When monoclinic SnIn2K2O6 (space group C2/m) is calculated with r²SCAN, the E above hull is 0.0 meV per atom, the atomisation energy per atom is 4.29 eV atom⁻¹, the mass per unit volume is 5.09 g/cm³ and the ΔHf (incl. SOC) is -1.854 eV atom⁻¹.

When a (100) slab of monoclinic Ru2V5 (space group C2/m) (13.9 Å film) is calculated with optB88-vdW, the N(E) within ~0.2 eV of EF is 0.939 states/eV per atom.